Computed values

We ran r2SCAN on Ce2Ir7 in R-3m and found that its dNN(Ir–Ir) is 2.63 Å and its shortest Ce–Ir bond length is 3.01 Å.